Simulation summary

Compound  Space group  System  Method  Remark  Result
trigonal Ta<sub>3</sub>W<sub>2</sub>Mo (11-20)  P3m1, No. 156  d<sub>slab</sub> = 6.8 Å  r2SCAN+SOC  -  WF 4.83 eV
KHgRu2O8  P-1  -  r2SCAN shifted to the HSE06 gap  -  zero-frequency electronic refractive index 3.51; electronic part of the relative permittivity (ε<sub>el</sub>) 12.3; 589 nm refractive index 1.61; long-wavelength Δn 1.366; birefringence at a wavelength of 589 nm 1.050; direct optical absorption onset E<sub>onset</sub> at 1 μm⁻¹ 0.62 eV
monoclinic CuNiCo<sub>2</sub>O<sub>4</sub>  P2/m, No. 10  -  PBEsol  -  DOS near E<sub>F</sub> (about ±0.2 eV) 0.465 states/eV per atom
tetragonal CdZn<sub>4</sub>O<sub>5</sub>  I4/mmm, No. 139  biaxial ε<sub>∥</sub> = +1%, (001) plane  r2SCAN  -  strain energy E<sub>s</sub> 1.275 meV per atom; average in-plane stress (σ<sub>xx</sub> + σ<sub>yy</sub>)/2 (tensile > 0) 1.888 GPa
rhombohedral La<sub>3</sub>SnO<sub>6</sub> (10-11)  R-3, No. 148  terminated by half a plane of Sn over O, from the bulk band edges  HSE06  -  surface electron affinity χ 0.92 eV
Cl<sub>6</sub>Pb<sub>2</sub>Pt  P2<sub>1</sub>/c, no. 14  -  r2SCAN+rVV10  -  centre of gravity of the occupied Cl 3p states with respect to the top of the valence band -2.92 eV
hexagonal SrZnOTe  P6<sub>3</sub>mc, No. 186  -  r2SCAN  -  electron band mass 0.23 m₀
rhombohedral Ba<sub>3</sub>Ge<sub>2</sub>  R-3, No. 148  -  r2SCAN  -  density ρ 4.65 g/cc; cohesion energy 3.39 eV/atom; N(E<sub>F</sub>) 0.502 per eV per atom
davidlloydite (Zn<sub>3</sub>(AsO<sub>4</sub>)<sub>2</sub>·4H<sub>2</sub>O)  -  -  r2SCAN  -  effective electron mass along a direction 9° from [010] 0.40 m₀; m<sub>e</sub>* (9° from a*) 0.42 m₀; electron m* at 4° relative to the a–b plane normal 0.49 m₀
orthorhombic Nb<sub>2</sub>BC  Cmcm, No. 63  -  r2SCAN  -  bulk resistivity times mean free path along the axis where the product is largest 13.6 ×10⁻¹⁶ Ω m²
tetragonal LaMg<sub>2</sub>InSn  I4mm, No. 107  -  r2SCAN  -  ⟨q<sub>Bader</sub>⟩(La) 1.41 e; ⟨q<sub>Bader</sub>⟩(Mg) 1.43 e; ⟨q<sub>Bader</sub>⟩(In) -2.10 e; ⟨q<sub>Bader</sub>⟩(Sn) -2.16 e
orthorhombic CrB  Pnma, No. 62  -  r2SCAN  -  density of states at the Fermi energy 0.87 per eV per atom
monoclinic CsSbF<sub>4</sub>  C2, No. 5  -  PBEsol  -  bulk modulus K 15 GPa
monoclinic BaSeF  C2/m, No. 12  -  r2SCAN+rVV10  -  formation energy from the elements -2.95 eV/atom
HoAl3(BO3)4  R32  -  r2SCAN  signs depend on the cell's orientation  d<sub>11</sub> (SHG) 1.77 pm/V
1L-α-In<sub>2</sub>Se<sub>3</sub> (octahedral In down) contacted by Cr (100)  -  -  r2SCAN+rVV10  the sheet didn't stay whole  unrelaxed W<sub>sep</sub> 6.128 J m-2; equilibrium interlayer distance d<sub>eq</sub> 1.506 Å; work function Φ of the contact 4.171 eV; change in E<sub>vac</sub> after adding the 2D layer 0.259 eV
Rb2Cu2MnCl6  C2/m  -  r2SCAN+U+rVV10  -  ⟨q<sub>Bader</sub>⟩(Rb) 0.88 e; ⟨q<sub>Bader</sub>⟩(Cu) 0.59 e; ⟨q<sub>Bader</sub>⟩(Mn) 1.45 e; ⟨q<sub>Bader</sub>⟩(Cl) -0.73 e
Cr7Ga3  C2/m  +3% uniaxial strain along [010]  PBEsol  doubtful  cell volume per atom 12.7 Å³/atom
inverse spinel Mg2SnO4  Imma  Nd on Mg's site, site 4e at 0 0.25 0.64  HSE06  4f levels left out  donor level (1+/0) above E<sub>v</sub> 4.41 eV; donor level (1+/0) below E<sub>c</sub> 0.07 eV
monoclinic barium gallium tin phosphide Ba2GaSnP  P21/m, No. 11  -  HSE06+SOC  -  Seebeck coefficient along the maximum-conductivity direction at zero doping and T = 300 K 291 μV K⁻¹; Seebeck coefficient along the maximum-conductivity direction at zero doping and T = 600 K 170 μV K⁻¹; Seebeck coefficient along the maximum-conductivity direction at zero doping and T = 900 K 123 μV K⁻¹; S (undoped, second-best conducting axis, 300 K) -255 μV K⁻¹; S (undoped, second-best conducting axis, 600 K) -158 μV K⁻¹; S (undoped, second-best conducting axis, 900 K) -122 μV K⁻¹
Ca2AgP  P21/m  -  r2SCAN  -  silver electric field gradient (V<sub>zz</sub>) 15.8 ×10²¹ V/m²; electric field gradient asymmetry η at the silver nucleus 0.59; phosphorus electric field gradient (V<sub>zz</sub>) -1.01 ×10²¹ V/m²; electric field gradient asymmetry η at the phosphorus nucleus 0.59
monoclinic WSb<sub>2</sub>O<sub>6</sub>  P2<sub>1</sub>, No. 4  -  r2SCAN  -  C<sub>46</sub> 0.9 GPa
orthorhombic KAc<sub>2</sub>UO<sub>6</sub>  Pnnm, No. 58  -  r2SCAN+U  -  magnetic moment 0.10 μ_B/atom
Pd20Ag3P6  Fm-3m  -  r2SCAN  -  shear elastic modulus 40.1 GPa; elastic modulus 111 GPa; Poisson's ratio 0.39; density ρ 10.1 g/cc; incompressibility K 168 GPa; elastic anisotropy (universal index) 0.04